Computed values

At the PBEsol, harmonic, at constant volume level, CsNaThTe3 (space group Cmcm) (element: Cs) shows an isochoric heat capacity at T = 298 K from harmonic lattice dynamics (DFT-PBEsol) of 146.4 J/(mol K).
According to PBEsol, harmonic, at constant volume, Fe4NiAl8 (space group I4/mmm) has an isochoric heat capacity at T = 298 K from harmonic lattice dynamics (DFT-PBEsol) of 276 J/(mol K).
At the PBEsol, harmonic, at constant volume level, CsLaCdTe3 (space group Cmcm) (element: Cs) shows an isochoric heat capacity at T = 298 K from harmonic lattice dynamics (DFT-PBEsol) of 147.0 J/(mol K).
At the PBEsol, harmonic, at constant volume level, 2H-PbI2 (space group P-3m1) shows an isochoric heat capacity at T = 298 K from harmonic lattice dynamics (DFT-PBEsol) of 74.1 J/(mol K). Experiment gives it a heat capacity of 77.36 J/(mol K) (298 K).
According to PBEsol, harmonic, at constant volume, HfTiMoB2 (space group Amm2) has an isochoric heat capacity at T = 298 K from harmonic lattice dynamics (DFT-PBEsol) of 97.0 J/(mol K).
At the PBEsol, harmonic, at constant volume level, SrIrN (space group P42/mmc) shows an isochoric heat capacity at T = 298 K from harmonic lattice dynamics (DFT-PBEsol) of 62.1 J/(mol K).
According to PBEsol, harmonic, at constant volume, NaAu4Zn2 (space group I4/mmm) has an isochoric heat capacity at T = 298 K from harmonic lattice dynamics (DFT-PBEsol) of 169.4 J/(mol K).
At the PBEsol, harmonic, at constant volume level, LiCd2AlS4 (space group I-42m) shows an isochoric heat capacity at T = 298 K from harmonic lattice dynamics (DFT-PBEsol) of 176.8 J/(mol K).